TaV2CN2 in Cm, on the lattice of TaNb2CN2 by DFT (r2SCAN) => density of states within about 0.2 eV of the Fermi energy 0.745 states/eV per atom, Drude ħω_p (rms average over x, y and z) 2.953 eV, product of resistivity and electron mean free path, averaged over directions 12.89 10⁻¹⁶ Ω m²
TaZr<sub>6</sub>GdO<sub>16</sub> in I-4m2, no. 119 by DFT (r2SCAN) => calculated density 6.90 g/cc, decomposition energy (negative if stable) 50 meV/atom, atomisation energy per atom 7.43 eV atom⁻¹
InPt<sub>2</sub>U<sub>2</sub> in P4/mbm, no. 127, (201) slab, terminated by Pt over U by DFT (r2SCAN) => WF 3.36 eV
UCs<sub>2</sub>O<sub>4</sub> in I4/mmm, no. 139, (100) slab, 10.9 Å thick film by DFT (PBEsol) => VBM depth below vacuum 3.40 eV